Computed values

crystal	symmetry	theory	conventional cell volume (hexagonal axes) [Å³]	number of formula units Z	volume per atom [Å³]
BiAl(BO₃)₂	R3̄	r2SCAN+rVV10	303.0	3	10.10